| crystal | space group | system | theory | remark | formation energy with Fermi level in mid gap [eV] |
|---|---|---|---|---|---|
| Mg$_{2}$Te$_{3}$Zn | #9 | Zn antisite on the Mg site, 4a position (0.0, 0.25, 0.5), optimal growth conditions for forming this defect | r2SCAN+rVV10 with HSE06 band edges | - | 0.05 |
| CaCrO4 | I41/amd | Li on Ca's site, in the growth that favours it most | r2SCAN with HSE06 band edges | further charges may be stable | 2.06 |
| CCl$_{2}$N$_{2}$Sr$_{2}$ | #12 | Si at the N position, under the most favorable growth conditions for the defect | r2SCAN with HSE06 band edges | further charges may be stable | 4.61 |
| HoLi$_{3}$Sb$_{2}$ | #164 | Li vacancy, 1a position (0, 0, 0), optimal growth conditions for forming this defect | r2SCAN with HSE06 band edges | Its formation energy is below zero at every Fermi level, so either the crystal takes up this defect in bulk, or a competing phase that would limit it isn't listed | -0.26 |
| Cs$_{3}$O$_{8}$P$_{2}$Y | #4 | Tm at the Y position, 2a position (0.16, 0.15, 0.66), optimal growth conditions for forming this defect | r2SCAN with HSE06 band edges | - | -0.01 |
| wurtzite BeSe | P63mc | Ga on Be's site, in the growth that favours it most | r2SCAN with HSE06 band edges | - | 1.17 |
| BiCr$_{4}$O$_{14}$Rb | #14 | interstitial Bi, μ$_{i}$ fixed by the host's decomposition phases | r2SCAN with HSE06 band edges | further charges may be stable | 2.58 |
| majindeite (Mg$_{2}$Mo$_{3}$O$_{8}$) | - | Al at the Mg position, 2b site (1/3, 2/3, 0), under the growth conditions most favorable for the defect | r2SCAN with HSE06 band edges | further charges may be stable | -0.46 |
| GaO$_{6}$SbSr$_{2}$ | #87 | Li at the Sr position, under the most favorable growth conditions for the defect | r2SCAN with HSE06 band edges | further charges may be stable | 2.25 |
| I$_{7}$Nb$_{3}$Te | #156 | Te vacancy, μ$_{i}$ fixed by the host's decomposition phases | r2SCAN+rVV10 with HSE06 band edges | - | 2.47 |
| Ag$_{2}$CdS$_{2}$Se$_{2}$Sn | #42 | Se vacancy, under the most favorable growth conditions for the defect | r2SCAN+rVV10 with HSE06 band edges | further charges may be stable | 1.60 |
| MgZn3S4 | I-42m | interstitial S, in the growth that favours it most | r2SCAN with HSE06 band edges | - | 1.88 |
| Ga2O3 | Pbcn | Mg on Ga's site, in the growth that favours it most | r2SCAN with HSE06 band edges | further charges may be stable | 1.44 |
| Ge$_{8}$SSe$_{7}$ | #2 | F at the S position, under the most favorable growth conditions for the defect | r2SCAN+rVV10 with HSE06 band edges | - | 1.31 |
| orthorhombic zinc silicon nitride | - | Al at the Si position, under the most favorable growth conditions for the defect | r2SCAN with HSE06 band edges | further charges may be stable | 0.99 |
| B-tantalum pentoxide | #15 | Ir at the Ta position, under the most favorable growth conditions for the defect | r2SCAN with HSE06 band edges | - | 1.73 |
| Ca3Al2P4 | C2/c | La on Ca's site, site 8f at 0.12 0.37 0.97, in the growth that favours it most | r2SCAN with HSE06 band edges | further charges may be stable | 0.37 |
| Br$_{11}$CsNb$_{4}$ | #51 | interstitial H, under the most favorable growth conditions for the defect | r2SCAN+rVV10 with HSE06 band edges | - | 1.18 |
| Ac$_{3}$IS$_{8}$Si$_{2}$ | #15 | I antisite on the S site, 8f (0.07, 0.15, 0.54), growth conditions giving the lowest defect formation energy | r2SCAN+rVV10 with HSE06 band edges | - | 1.00 |
| Ca$_{3}$(BO$_{3}$)$_{2}$ (calcium orthoborate) | #167 | La at the Ca position, under the most favorable growth conditions for the defect | r2SCAN with HSE06 band edges | further charges may be stable | -0.33 |
| CdP2 | Pna21 | As on P's site, site 4a at 0.12 0.44 0.35, in the growth that favours it most | r2SCAN with HSE06 band edges | - | 0.13 |
| BaO$_{8}$P$_{2}$Si | #12 | As at the Si position, under the most favorable growth conditions for the defect | r2SCAN with HSE06 band edges | - | 1.27 |
| BaP$_{3}$Pt$_{2}$ | #14 | Si at the P position, Wyckoff 4e, fractional coordinates (0.28, 0.62, 0.58), defect formation energy minimized over allowed chemical potentials | r2SCAN with HSE06 band edges | further charges may be stable | 0.65 |
| Mg2Cd3Se5 | I-4m2 | Cd vacancy, site 4e at 0 0 0.2, in the growth that favours it most | r2SCAN+rVV10 with HSE06 band edges | - | 1.87 |